Simulation summary

Task: estimate the r2SCAN+rVV10 result for In2Se [Cmcm].
Answer: number of 5s electrons per indium atom in filled states 1.3, occupied In 5s band centre relative to E_F -4.80 eV, number of 5p electrons per indium atom in filled states 1.6, number of 4p electrons per selenium atom in filled states 4.5 and occupied Se 4p band centre relative to E_F -3.47 eV

Q: What does r2SCAN+rVV10 give for Sn-119 Moessbauer spectrometry of Sn2NpNa3Te6 [C2/m]?
A: The isomer shift at Sn nuclei (CaSnO3 or SnO2 standard) is 3.26 mm/s, the electric quadrupole splitting at the tin nucleus is 0.07 mm/s, the principal component of the electric field gradient at the tin site is -0.79 ×10²¹ V/m² and the EFG asymmetry parameter η at the Sn site is 0.24.

Q: What does r2SCAN+rVV10 give for K6OCl4 [R-3c]?
A: The calculated lowest direct bandgap is 2.29 eV.

Q: What does r²SCAN give for HfHo2S5 [Pnma] (T = 300 K)?
A: The median mean free path of heat-carrying phonons is 44 nm, the median velocity of the phonons responsible for heat conduction is 2.4 km/s and the median lifetime of the phonons responsible for heat conduction is 17 ps.

Task: estimate the G₀W₀@r2SCAN result for Zr5Se4 [I4/m].
Answer: hot-electron lifetime at 2 eV (G0W0) 5.8 fs, inelastic mean free path (IMFP) of 2 eV electrons from G₀W₀ 1.9 nm, inelastic mean free path (IMFP) of 5 eV electrons from G₀W₀ 0.4 nm, τ_h at 2 eV (G₀W₀) 2.9 fs and hot-hole inelastic mean free path λ_h at 2 eV from one-shot GW 0.9 nm

Q: What does GGA-PBEsol give for Sr6SiGeO2 [Imm2] (under 1.5 GPa pressure) (remark: doubtful: the gap is so narrow that the bands may be crossed or inverted)?
A: The calculated bandgap is 0.03 eV.

Task: estimate the r²SCAN result for ZrMgN2 [Pnma].
Answer: rms displacement u_rms of N along [100] at T = 298 K 0.073 Å, b-axis RMS displacement of N at 298 K 0.065 Å and rms displacement of N along c at 298 K 0.073 Å

Task: estimate the r2SCAN+rVV10 result for Bi2Ge3Te6(0001) surface [R3m] (outermost layer Te, subsurface Bi, Te, Bi, Te, Ge, Te and Ge).
Answer: electron work function 3.93 eV